Compound & Symmetry & Method & Single-crystal elastic constant C11 [GPa] & Single-crystal elastic constant C12 [GPa] & Single-crystal elastic constant C13 [GPa] & Single-crystal elastic constant C33 [GPa] & Single-crystal elastic constant C44 [GPa] & Single-crystal elastic constant C66 [GPa] \\
\hline
YPd4In3 intermetallic & #123 & r2SCAN meta-GGA & 185 & 73.4 & 107 & 147 & 48.4 & 25.3 \\